Computed values

Sn3GeO8 in Immm / DFT (r2SCAN) / unit-cell volume (24 atoms) 273.2 Å³
RbHg2AlTe4 in I222 / vdW-DF2 / cell volume V 664.6 Å³ / number of atoms in the cell 16